First-principles data

Compound; Symmetry; Case; Method; Remark; Result
tetragonal N4WZn3; I-42m; -; r2SCAN; -; "high-frequency relative permittivity 6.46; ε0 − ε∞ 6.16; refractive index n 2.54; birefringence magnitude 0.014; reflectivity below the band gap 0.190; electronic dipole polarizability 15.0 Å³ per formula unit"
HfO2; Pbca; holes; r2SCAN + spin-orbit coupling; -; "(PF/τ)_max (300 K) 14 ×10¹⁰ W/(m K² s); (PF/τ)_max (600 K) 25 ×10¹⁰ W/(m K² s); (PF/τ)_max (900 K) 34 ×10¹⁰ W/(m K² s)"
orthorhombic Bi5La2Mg; Cmmm; -; r2SCAN+rVV10; -; "absorption cross section per particle volume (C_abs/V) for a small sphere immersed in water, 400 to 700 nm 15 μm²/μm³; absorption cross section per particle volume (C_abs/V) for a small sphere immersed in water, 700 to 1350 nm 4.7 μm²/μm³"
tetragonal La2MnP4Rh3; P-4m2; -; r2SCAN; -; "magnitude of CQ(Mn) 7.25 MHz; highest-frequency Mn NQR line 2.12 MHz"
CuCrSnS4; P4122; gap: HSE06, wavelength: 248, period: 100, width: 30, height: 150; r2SCAN with the gap of HSE06, with independent particles; -; "film n at 248 nm 2.52; imaginary part of the film's refractive index at 248 nm 1.27"
orthorhombic O12Ti3W2; Pbcn; sodium at an interstitial site; r2SCAN, against HSE06's band edges; -; "donor ionization energy 0.20 eV; depth of the defect's deepest level from the nearer band edge 0.20 eV"
orthorhombic CLu3P; Cmcm; at the lattice parameters of Sc3CP; HSE12; -; mean density of states in a window of roughly ±0.2 eV centred on EF 0.327 states/eV per atom
monoclinic O4TaTb; C2/c; oxygen self-interstitial, at the chemical potential limit most favorable to the defect; r2SCAN with HSE06 band edges; -; midgap formation energy 2.40 eV
rhombohedral ordered Rb0.25K0.75TlCl2; R-3m; -; r2SCAN+rVV10; -; ΔE(VB1–VB2) 0.21 eV
I-42d copper indium diselenide (110) with an I-42d cadmium germanium arsenide (110) overlayer; -; -; r2SCAN+rVV10; not checked against measurements; "ΔEv (CdGeAs2 relative to CuInSe2) -0.05 eV; ΔEc (CdGeAs2 relative to CuInSe2) 0.06 eV"
wurtzite GaN; -; fluorine substitutional on nitrogen neighboring a germanium substitutional on gallium; r2SCAN; -; "association energy for (F_N–Ge_Ga)^+3 from F_N^+2 + Ge_Ga^+1 (energy released on pairing) -1.48 eV; association energy for (F_N–Ge_Ga)^+1 from F_N^0 + Ge_Ga^+1 (energy released on pairing) 0.98 eV"
MnCo3Ga4; P4/mmm; -; PBEsol; -; "EPC constant λ for minority-spin electrons 0.16; λtr (minority spin) 0.17"